With r²SCAN, we obtain for CdZnS2 (#26) (remark: signs depend on the cell's orientation) a piezoelectric matrix element d15 (strain-charge form) of -8.6 pC/N, a piezoelectric matrix element d24 (strain-charge form) of -7.9 pC/N, a piezoelectric matrix element d31 (strain-charge form) of -2.4 pC/N, a piezoelectric matrix element d32 (strain-charge form) of -3.2 pC/N and a piezoelectric matrix element d33 (strain-charge form) of 4.9 pC/N. Calculations on Zn2GaSbO6 (R3) with r²SCAN (remark: signs depend on the cell's orientation) yield a piezoelectric matrix element d11 (strain-charge form) of -0.5 pC/N, a piezoelectric matrix element d14 (strain-charge form) of 0.3 pC/N, a piezoelectric matrix element d15 (strain-charge form) of -2.0 pC/N, a piezoelectric matrix element d22 (strain-charge form) of 0.1 pC/N, a piezoelectric matrix element d31 (strain-charge form) of -1.1 pC/N and a piezoelectric matrix element d33 (strain-charge form) of 3.2 pC/N. With r²SCAN, we obtain for Cu2O3 (#43) (remark: signs depend on the cell's orientation) a piezoelectric matrix element d15 (strain-charge form) of 5.2 pC/N, a piezoelectric matrix element d24 (strain-charge form) of 1.2 pC/N, a piezoelectric matrix element d31 (strain-charge form) of 1.7 pC/N, a piezoelectric matrix element d32 (strain-charge form) of 2.4 pC/N and a piezoelectric matrix element d33 (strain-charge form) of -3.6 pC/N. With r2SCAN and HSE06, we obtain for Li2MnSnS4 (#7) (remark: signs depend on the cell's orientation) a piezoelectric matrix element d31 (strain-charge form) of -0.4 pC/N, a piezoelectric matrix element d32 (strain-charge form) of 0.4 pC/N, a piezoelectric matrix element d33 (strain-charge form) of -0.1 pC/N and a piezoelectric matrix element d35 (strain-charge form) of 7.2 pC/N. With r²SCAN, we obtain for Cu2GaAlSe4 (#121) (remark: signs depend on the cell's orientation) a piezoelectric matrix element d14 (strain-charge form) of 0.2 pC/N and a piezoelectric matrix element d36 (strain-charge form) of 0.6 pC/N. Calculations on Gd4Al4O11 (#6) with r2SCAN and PBEsol (remark: signs depend on the cell's orientation) yield a piezoelectric matrix element d11 (strain-charge form) of 0.3 pC/N, a piezoelectric matrix element d12 (strain-charge form) of 0.4 pC/N, a piezoelectric matrix element d13 (strain-charge form) of 0.7 pC/N, a piezoelectric matrix element d15 (strain-charge form) of 3.7 pC/N, a piezoelectric matrix element d24 (strain-charge form) of 1.9 pC/N and a piezoelectric matrix element d26 (strain-charge form) of -2.5 pC/N. Calculations on Ba3NbO6 (P1) with r2SCAN and HSE06 (remark: signs depend on the cell's orientation) yield a piezoelectric matrix element d11 (strain-charge form) of 7.4 pC/N, a piezoelectric matrix element d12 (strain-charge form) of 11.1 pC/N, a piezoelectric matrix element d13 (strain-charge form) of -14.7 pC/N, a piezoelectric matrix element d14 (strain-charge form) of 6.2 pC/N, a piezoelectric matrix element d15 (strain-charge form) of 14.7 pC/N and a piezoelectric matrix element d16 (strain-charge form) of 14.0 pC/N. Calculations on CdZnTe2 (#156) with r2SCAN+rVV10 and r2SCAN (remark: signs depend on the cell's orientation) yield a piezoelectric matrix element d15 (strain-charge form) of -3.2 pC/N, a piezoelectric matrix element d22 (strain-charge form) of 4.5 pC/N, a piezoelectric matrix element d31 (strain-charge form) of -0.7 pC/N and a piezoelectric matrix element d33 (strain-charge form) of 0.5 pC/N. Calculations on monoclinic Cu2SiS3 (Cc) with r²SCAN (remark: signs depend on the cell's orientation) yield a piezoelectric matrix element d11 (strain-charge form) of 1.2 pC/N, a piezoelectric matrix element d12 (strain-charge form) of -0.6 pC/N, a piezoelectric matrix element d13 (strain-charge form) of -0.4 pC/N, a piezoelectric matrix element d15 (strain-charge form) of -0.8 pC/N, a piezoelectric matrix element d24 (strain-charge form) of -1.1 pC/N and a piezoelectric matrix element d26 (strain-charge form) of -1.6 pC/N.